Computed values

According to r²SCAN, ScPd2Zn3 (P6/mmm) has a magnitude of e²qQ/h at the Pd site of 6.41 MHz, a max. NQR freq. (Pd) of 1.92 MHz, a principal EFG component V_zz at the Zn site of 6.38 ×10²¹ V/m², a η of the EFG at Zn of 0.56, a magnitude of e²qQ/h at the Zn site of 18.8 MHz and a max. NQR freq. (Zn) of 5.35 MHz.
At the r²SCAN level, Sr₂ScVO₆ (Fm3̄m) shows a CBM effective mass of 1.00 m_0.
According to r²SCAN, RbPaIrO₆ (Imma) has a principal EFG component V_zz at the Rb site of 0.23 ×10²¹ V/m², a η of the EFG at Rb of 0.46, a magnitude of e²qQ/h at the Rb site of 0.732 MHz and a max. NQR freq. (Rb) of 0.379 MHz.
According to Hartree-Fock, Li3LuAs2 (C2/m) has a largest normal-mode wavenumber at the simulation cell's Brillouin-zone center of 452.7 1/cm.
According to HSE06, Ga_{Zn}-Li_{Zn} in IGZO (InGaZnO₄) (P2/m) (an ordered alloy) (remark: shallow levels aren't counted) has a highest stable charge state q_max of 1 e and a lowest stable q of 0 e.
According to r2SCAN with spin–orbit coupling, Mn₅GaS₈ (F4̄3m) has a spin part of the magnetisation of 0.53 T.
According to r²SCAN, Li3VS4 (I-42m) (temperature: 300, grain: 20) has a highest principal lattice thermal conductivity (LTC) at 300 K from an r2SCAN phonon BTE calculation of 4.67 W/mK, an isotopically pure average lattice thermal conductivity at 300 K (r2SCAN, BTE) of 4.49 W/mK, a four-phonon contribution to the total scattering rate of heat-carrying phonons at 300 K (BTE, r2SCAN) of 28.9 %, a mean free path above which phonons carry half of the heat at 300 K (Boltzmann transport, r²SCAN) of 33.0 nm, a κ_L along a at 300 K (BTE, r2SCAN) of 4.67 W/mK and a b-axis κ_l at T = 300 K obtained by solving the BTE with the r²SCAN functional of 4.67 W/mK.
At the r²SCAN level, BiZnInS₄ (Imma) shows a frequency of the highest phonon mode of 339 1/cm, a phonon band centre of 173 1/cm, a Debye temp. (from avg. phonon frequency) of 333 K, a widest phononic band gap of 0 1/cm, a zero-point energy of 32.2 meV atom⁻¹ and a c_V(298 K) of 0.315 J/g·K.